{"compound": "Ba2ZnTeSe5", "space_group": "Cmc21", "method": "r2SCAN+rVV10", "m*_DOS (electrons) [m_0]": 1.1, "effective density of states in the conduction band at 300 K [per cm³]": 3e+19, "energy separation between the two lowest conduction bands [eV]": 0.46, "hole effective mass mp* [m_0]": 0.95, "hole DOS effective mass [m_0]": 1.0, "effective DOS Nv (T = 300 K) [per cm³]": 2.5e+19}
{"compound": "BiNa2K4Sb", "space_group": "P-6m2", "method": "r2SCAN+rVV10", "m*_DOS (electrons) [m_0]": 0.13, "effective density of states in the conduction band at 300 K [per cm³]": 1.2e+18, "energy separation between the two lowest conduction bands [eV]": 1.74, "hole effective mass mp* [m_0]": 1.9, "hole DOS effective mass [m_0]": 3.5, "effective DOS Nv (T = 300 K) [per cm³]": 1.6e+20}
{"compound": "InNaK2Sb2", "space_group": "Cmce", "method": "r2SCAN+rVV10", "m*_DOS (electrons) [m_0]": 0.29, "effective density of states in the conduction band at 300 K [per cm³]": 4e+18, "energy separation between the two lowest conduction bands [eV]": 0.00, "hole effective mass mp* [m_0]": 0.79, "hole DOS effective mass [m_0]": 1.6, "effective DOS Nv (T = 300 K) [per cm³]": 5.1e+19}
{"compound": "VAgTeO6", "space_group": "P-31c", "method": "r²SCAN", "m*_DOS (electrons) [m_0]": 1.3, "effective density of states in the conduction band at 300 K [per cm³]": 3.8e+19, "energy separation between the two lowest conduction bands [eV]": 0.00, "hole effective mass mp* [m_0]": 1.5, "hole DOS effective mass [m_0]": 3.1, "effective DOS Nv (T = 300 K) [per cm³]": 1.4e+20}
{"compound": "Mn2Rb3GeBr9", "space_group": "P-3m1", "method": "r2SCAN+U+rVV10", "m*_DOS (electrons) [m_0]": 0.37, "effective density of states in the conduction band at 300 K [per cm³]": 5.7e+18, "energy of the next same-spin conduction band above the lowest conduction band [eV]": 0.84, "hole effective mass mp* [m_0]": 1.2, "hole DOS effective mass [m_0]": 2.0, "effective DOS Nv (T = 300 K) [per cm³]": 7.2e+19}
{"compound": "TlSc3(BO3)4", "space_group": "R32", "method": "r²SCAN", "m*_DOS (electrons) [m_0]": 0.77, "effective density of states in the conduction band at 300 K [per cm³]": 1.7e+19, "energy separation between the two lowest conduction bands [eV]": 3.67, "hole effective mass mp* [m_0]": 5.6, "hole DOS effective mass [m_0]": 11, "effective DOS Nv (T = 300 K) [per cm³]": 9.6e+20}
{"compound": "Na2La2PaSe6", "space_group": "C2/m", "method": "r2SCAN+rVV10", "m*_DOS (electrons) [m_0]": 2.5, "effective density of states in the conduction band at 300 K [per cm³]": 9.7e+19, "energy of the next same-spin conduction band above the lowest conduction band [eV]": 0.00, "energy separation to the opposite-spin conduction band minimum [eV]": 0.09, "hole DOS effective mass [m_0]": 14, "effective DOS Nv (T = 300 K) [per cm³]": 1.3e+21}
{"compound": "Bi2ScRb3", "space_group": "Ibam", "method": "r2SCAN+rVV10", "m*_DOS (electrons) [m_0]": 0.32, "effective density of states in the conduction band at 300 K [per cm³]": 4.6e+18, "energy separation between the two lowest conduction bands [eV]": 0.43, "hole effective mass mp* [m_0]": 0.84, "hole DOS effective mass [m_0]": 1.6, "effective DOS Nv (T = 300 K) [per cm³]": 5e+19}
{"compound": "VCs2I2Cl4", "space_group": "Immm", "method": "r2SCAN+U+rVV10", "m*_DOS (electrons) [m_0]": 1.5, "effective density of states in the conduction band at 300 K [per cm³]": 4.5e+19, "energy of the next same-spin conduction band above the lowest conduction band [eV]": 0.19, "energy separation to the opposite-spin conduction band minimum [eV]": 0.93, "hole effective mass mp* [m_0]": 1.6, "hole DOS effective mass [m_0]": 2.2}
{"compound": "LaSeO3F", "space_group": "P2_1/c", "method": "r²SCAN", "m*_DOS (electrons) [m_0]": 5.0, "effective density of states in the conduction band at 300 K [per cm³]": 2.8e+20, "energy separation between the two lowest conduction bands [eV]": 0.00, "hole effective mass mp* [m_0]": 5.1, "hole DOS effective mass [m_0]": 9.5, "effective DOS Nv (T = 300 K) [per cm³]": 7.3e+20}
{"compound": "CdTl3Rb3Br8", "space_group": "R-3m", "method": "r2SCAN+rVV10", "m*_DOS (electrons) [m_0]": 0.88, "effective density of states in the conduction band at 300 K [per cm³]": 2.1e+19, "energy separation between the two lowest conduction bands [eV]": 0.45, "hole effective mass mp* [m_0]": 1.8, "hole DOS effective mass [m_0]": 5.6, "effective DOS Nv (T = 300 K) [per cm³]": 3.3e+20}
{"compound": "K3LaAs2O8", "space_group": "P2_1", "method": "r²SCAN", "m*_DOS (electrons) [m_0]": 0.52, "effective density of states in the conduction band at 300 K [per cm³]": 9.5e+18, "energy separation between the two lowest conduction bands [eV]": 0.59, "hole effective mass mp* [m_0]": 13, "hole DOS effective mass [m_0]": 17, "effective DOS Nv (T = 300 K) [per cm³]": 1.7e+21}
{"compound": "Co4TmBaO7", "space_group": "P1", "method": "r2SCAN+U", "m*_DOS (electrons) [m_0]": 9.6, "effective density of states in the conduction band at 300 K [per cm³]": 7.4e+20, "energy of the next same-spin conduction band above the lowest conduction band [eV]": 0.43, "energy separation to the opposite-spin conduction band minimum [eV]": 0.01, "hole effective mass mp* [m_0]": 7.1, "hole DOS effective mass [m_0]": 4.8}
{"compound": "C4H10Cl2N10Zn", "space_group": "C2/c", "method": "r2SCAN+rVV10", "m*_DOS (electrons) [m_0]": 16, "effective density of states in the conduction band at 300 K [per cm³]": 1.6e+21, "energy separation between the two lowest conduction bands [eV]": 0.00, "hole effective mass mp* [m_0]": 22, "hole DOS effective mass [m_0]": 13, "effective DOS Nv (T = 300 K) [per cm³]": 1.2e+21}
{"compound": "YN5H27B3", "space_group": "P6_3", "method": "r2SCAN+rVV10", "m*_DOS (electrons) [m_0]": 6.8, "effective density of states in the conduction band at 300 K [per cm³]": 4.4e+20, "energy separation between the two lowest conduction bands [eV]": 0.00, "hole effective mass mp* [m_0]": 2.4, "hole DOS effective mass [m_0]": 4.1, "effective DOS Nv (T = 300 K) [per cm³]": 2.1e+20}
{"compound": "BiTl3Sb2Te6", "space_group": "C2/m", "method": "r2SCAN+rVV10", "m*_DOS (electrons) [m_0]": 0.13, "effective density of states in the conduction band at 300 K [per cm³]": 1.1e+18, "energy separation between the two lowest conduction bands [eV]": 0.51, "hole effective mass mp* [m_0]": 0.13, "hole DOS effective mass [m_0]": 0.11, "effective DOS Nv (T = 300 K) [per cm³]": 9.8e+17}
{"compound": "CaTi2WO8", "space_group": "C2/m", "method": "r²SCAN", "m*_DOS (electrons) [m_0]": 2.1, "effective density of states in the conduction band at 300 K [per cm³]": 7.5e+19, "energy separation between the two lowest conduction bands [eV]": 0.17, "hole effective mass mp* [m_0]": 2.2, "hole DOS effective mass [m_0]": 2.2, "effective DOS Nv (T = 300 K) [per cm³]": 8e+19}
{"compound": "PtBr2Cl2", "space_group": "Cmmm", "method": "r2SCAN+rVV10", "m*_DOS (electrons) [m_0]": 1.4, "effective density of states in the conduction band at 300 K [per cm³]": 4.4e+19, "energy separation between the two lowest conduction bands [eV]": 0.81, "hole effective mass mp* [m_0]": 2.1, "hole DOS effective mass [m_0]": 4.3, "effective DOS Nv (T = 300 K) [per cm³]": 2.2e+20}
{"compound": "Pu2YK3Te6", "space_group": "C2/m", "method": "r2SCAN+rVV10", "m*_DOS (electrons) [m_0]": 13, "effective density of states in the conduction band at 300 K [per cm³]": 1.1e+21, "energy of the next same-spin conduction band above the lowest conduction band [eV]": 0.00, "hole DOS effective mass [m_0]": 10, "effective DOS Nv (T = 300 K) [per cm³]": 8.3e+20, "splitting between the top valence band and the next same-spin band [eV]": 0.00}
{"compound": "In2PbTl2Cl6", "space_group": "C2/m", "method": "r2SCAN+rVV10", "m*_DOS (electrons) [m_0]": 0.56, "effective density of states in the conduction band at 300 K [per cm³]": 1e+19, "energy separation between the two lowest conduction bands [eV]": 0.73, "hole effective mass mp* [m_0]": 1.3, "hole DOS effective mass [m_0]": 2.8, "effective DOS Nv (T = 300 K) [per cm³]": 1.1e+20}
{"compound": "AuCsBrCl2", "space_group": "I4/mmm", "method": "r2SCAN+rVV10", "m*_DOS (electrons) [m_0]": 1.8, "effective density of states in the conduction band at 300 K [per cm³]": 6.3e+19, "energy separation between the two lowest conduction bands [eV]": 2.78, "hole effective mass mp* [m_0]": 0.26, "hole DOS effective mass [m_0]": 0.94, "effective DOS Nv (T = 300 K) [per cm³]": 2.3e+19}
{"compound": "EuSHBr", "space_group": "P6_3mc", "method": "r2SCAN+rVV10", "m*_DOS (electrons) [m_0]": 0.97, "effective density of states in the conduction band at 300 K [per cm³]": 2.4e+19, "energy of the next same-spin conduction band above the lowest conduction band [eV]": 0.47, "energy separation to the opposite-spin conduction band minimum [eV]": 0.44, "hole effective mass mp* [m_0]": 39, "hole DOS effective mass [m_0]": 27}
{"compound": "TlSbO3", "space_group": "P6322", "method": "r2SCAN+rVV10", "m*_DOS (electrons) [m_0]": 3.8, "effective density of states in the conduction band at 300 K [per cm³]": 1.9e+20, "energy separation between the two lowest conduction bands [eV]": 0.05, "hole effective mass mp* [m_0]": 0.83, "hole DOS effective mass [m_0]": 0.82, "effective DOS Nv (T = 300 K) [per cm³]": 1.9e+19}
{"compound": "AgCu2F8", "space_group": "P21/c", "method": "r²SCAN", "m*_DOS (electrons) [m_0]": 14, "effective density of states in the conduction band at 300 K [per cm³]": 1.4e+21, "energy of the next same-spin conduction band above the lowest conduction band [eV]": 0.00, "hole effective mass mp* [m_0]": 14, "hole DOS effective mass [m_0]": 10, "effective DOS Nv (T = 300 K) [per cm³]": 8e+20}